Computed values

[r2SCAN with HSE06 band edges] Ru2Si in contact with Si (110), with interfacial Pt (remark: this method failed its lab check): φBn = 0.73 eV, φBp = 0.39 eV
[DFT-HSE06] LaYO2 (space group R-3m): calculated Eg = 0.00 eV
[DFT-r2SCAN] Ir3Te4Se2 (space group C2/m): absorptive part of the interband relative permittivity at 3 eV = 18, absorptive part of the interband relative permittivity at 5 eV = 8.6
[DFT-HSE06] NaCdAs (space group Pnma), (001) surface plane, d_slab = 8.0 Å: surface electron affinity = 2.70 eV
[DFT-r2SCAN] Nb2V2C3 (space group C2/m): perceptual lightness L* = 77, a* value = 3, b* = 3, C* (CIELAB color) = 4
[DFT-r2SCAN] V2Ru3Pt (space group I41/amd): electron occupation of the 3d subshell per vanadium atom = 3.8, band center ε_3d − EF of occupied V states = -2.06 eV, electron occupation of the 4d subshell per ruthenium atom = 7.3, band center ε_4d − EF of occupied Ru states = -2.82 eV, electron occupation of the 5d subshell per platinum atom = 8.8, band center ε_5d − EF of occupied Pt states = -4.50 eV
[optB86b-vdW] FeB-type TiSi (space group Pnma), +0.5% (001) biaxial strain: calculated Eg = 0.00 eV [measured: unstrained TiSi (Pnma): band gap = 0 eV (metallic, no gap)]
[DFT-HSE06] β-Si3N4 (space group P63/m), Ge–Al complex (GeSi–AlSi) (remark: Al_Si–Ge_Si(-3) has rearranged away from the named sites; some electrons of Al_Si–Ge_Si(-3) may be the host's own): E_bind for n-type limit, EF = Ec (> 0 is attractive) = -0.67 eV
[DFT-r2SCAN] SrRh6Sn3Sb (space group P-6m2), neutral vacancy on the Sr sublattice (VSr), under strontium-rich conditions: formation energy without structural relaxation = 3.53 eV, total magnetic moment change ΔM = 0.0 μ_B
[DFT-r2SCAN] Ti6Ta2Mo (space group P-3): ρλ figure of merit along the worst transport axis = 25.0 ×10⁻¹⁶ Ω m²
[r2SCAN+rVV10] NpHBr5 (space group C2/c): layer exfoliation energy = 11.1 meV/Å², exfoliation energy = 52 meV/atom, single-layer ionisation potential = 6.94 eV, χ (monolayer) = 5.65 eV
[r2SCAN+rVV10 with HSE06 band edges] Mo2N (001) [I41/amd]/PrOBr (001) [P4/nmm] (remark: this method failed a lab check: a barrier's change between two metals on one substrate; 4f levels left out): φBn = 1.09 eV, φBp = 4.29 eV
[DFT-r2SCAN] Nb4Ir5Sb5 (space group I-4): K/μ = 2.48, vl = 4.85 km s⁻¹, transverse sound velocity = 2.48 km s⁻¹, average acoustic velocity = 2.78 km s⁻¹, Debye temperature θD = 299 K, κL,min = 0.72 W/m-K
[DFT-HSE06] Li2YNpTe4 (space group P2/m): calculated direct band gap = 1.26 eV
[DFT-HSE06] CaTa2F11 (space group Ibam): calculated band gap in one spin channel = 8.03 eV
[r2SCAN+rVV10] K2PuAl2Sb4 (space group C2/m): hole effective mass along the b axis = 0.56 m_e, hole effective mass at 4° from the c axis = 1.9 m_e, hole effective mass mh* at 4° from the (100) normal = 7.9 m_e
[DFT-PBEsol] Ti2WCu6 (space group P6/mmm): density of electronic states g(E) within roughly 0.2 eV on either side of the Fermi level = 0.373 states/eV per atom, arithmetic mean of the Voigt and Reuss shear moduli = 84.65 GPa, Hill-averaged Young's modulus = 219.5 GPa, stiffness matrix element C11 = 330.2 GPa, stiffness matrix element C12 = 120.2 GPa, stiffness matrix element C13 = 92.94 GPa
[DFT-r2SCAN] xenotime-type LuAsO4, (100) surface plane: surface energy σ = 0.74 J/m2
[DFT-PBEsol] Ti5NiSn2 (space group I4/mcm): modulus of elasticity in shear = 51 GPa, Young's modulus = 134 GPa
[DFT-r2SCAN] Y2Ir4AlSn3 (space group P-4m2): orbital-resolved DOS at EF for Y 4d (eV⁻¹ per Y atom) = 0.86, orbital-resolved DOS at EF for Ir 5d (eV⁻¹ per Ir atom) = 0.52, orbital-resolved DOS at EF for Al 3p (eV⁻¹ per Al atom) = 0.58, orbital-resolved DOS at EF for Sn 5s (eV⁻¹ per Sn atom) = 0.037, orbital-resolved DOS at EF for Sn 5p (eV⁻¹ per Sn atom) = 0.40
[DFT-r2SCAN] LaCuO3 (space group P4/mbm): average Bader charge of La = 2.18 e, average Bader charge of Cu = 1.41 e, average Bader charge of O = -1.20 e
[DFT-PBEsol] CsNa2TaSe4 (space group I-42m): enthalpy of formation = -0.99 eV atom⁻¹
[r2SCAN+SOC] SrAgIn (space group P-62m): enthalpy of formation = -0.42 eV atom⁻¹
[r2SCAN+SOC] MgHg2S3 (space group Cmc21), positive charge carriers (holes) (remark: The undoped crystal's own electrons and holes change the coefficient by 10 μV/K or more up to 10¹⁸ per cm³ at 900 K, and the second set's often at heavier doping and lower temperature too. Those values hang on the gap, and on giving electrons and holes the same relaxation time. r2SCAN usually makes a gap too narrow. HSE06 gives these bands a gap of 1.74 eV): thermopower at 600 K for a doping level of 1e+18 cm⁻³ = 684 uV/K, thermopower at 600 K for a doping level of 1e+19 cm⁻³ = 487 uV/K, thermopower at 600 K for a doping level of 1e+20 cm⁻³ = 294 uV/K, thermopower at 600 K for a doping level of 1e+21 cm⁻³ = 128 uV/K